Calculated properties

ordered W₀.₅Mo₀.₅Se₂ in Cmm2, #35, missing Mo atom by r2SCAN+rVV10 with HSE06 band edges (remark: further charges may be stable) => unpaired electron count at charge 0 0.00, unpaired electron count at charge -1 1